DFT results

## RhNi8S8 (space group No. 225)
r²SCAN results
elastic constant C11: 200 GPa
elastic constant C12: 87.3 GPa
elastic constant C44: 48.7 GPa

## C14H6BiClN2O4 (space group No. 2)
r2SCAN+rVV10 results
modulus of rigidity: 6.8 GPa
Young's modulus E: 17.9 GPa
Poisson's ratio σ: 0.32
D_calc: 2.73 g/cm3
B: 14.9 GPa
A_U: 5.8

## SnGe4C (space group No. 119)
r2SCAN+rVV10 results
electronic DOS in a window of about ±0.2 eV centered on the Fermi energy: 0.177 states/eV per atom

## CuAg2P4O12 (space group No. 15)
r2SCAN+U results
cell volume per atom: 12.8 Å^3/atom

## Na3SbO4 (space group No. 13)
QSGW with the vertex results
bandgap E_g (QSGW + vertex): 6.21 eV
vertex-corrected QSGW direct band gap: 6.21 eV

## InSiSe3 (space group P-31m)
r2SCAN+rVV10 results
vibrational Helmholtz energy A_vib at 50 K: 33 meV atom⁻¹
vibrational Helmholtz energy A_vib at 100 K: 28 meV atom⁻¹
vibrational Helmholtz energy A_vib at 200 K: 8 meV atom⁻¹
vibrational Helmholtz energy A_vib at 298 K: -24 meV atom⁻¹
vibrational Helmholtz energy A_vib at 600 K: -162 meV atom⁻¹
vibrational Helmholtz energy A_vib at 1000 K: -403 meV atom⁻¹

## Ti8CdPb7O24 (space group No. 221)
HSE06 results
remark: with spin-orbit coupling
signed distance to the hull of all other phases (positive above): 76 meV atom⁻¹

## TbNiIn2 (space group Cmcm)
phonons alone in r2SCAN, at 300 K results
r2SCAN electron mean free path at 300 K: 8.4 nm